DFT results

crystal	space group	functional	strongest infrared line [cm-1]	strongest infrared line's intensity [km/mol]	total infrared intensity [km/mol]	highest polar longitudinal frequency [cm-1]
Sr3Mn2NbO9	P-3m1	r2SCAN+U and HSE06	567	6204	25905	789
double perovskite Ca2InOsO6	-	r2SCAN and HSE06	562	1526	9931	737
La3CuO2S3	Pnma	r2SCAN	302	1045	6462	498
spinel MgCo2O4	-	r2SCAN+U	553	2087	3522	748